Within r2SCAN, MgZr4InN2 (space group P-6m2) is found to have an elastic shear modulus of 73.9 GPa, a Young's modulus E of 184 GPa, a ν of 0.24, a crystallographic density Dx of 6.20 g/cc, a hydrostatic bulk modulus of 120 GPa and a universal anisotropy index A^U of 0.16.
Hf2NH2 (space group P-3m1) was studied in PBEsol, where its elastic shear modulus equals 85 GPa and its Young's modulus E equals 224 GPa.